{"formula": "Pa6UN12", "sg": "R-3", "xc": "r²SCAN", "U 5f orbital occupancy per atom": 2.7, "occupied U 5f band centre relative to the VBM [eV]": -1.26, "N 2p orbital occupancy per atom": 3.7, "occupied N 2p band centre relative to the VBM [eV]": -1.89}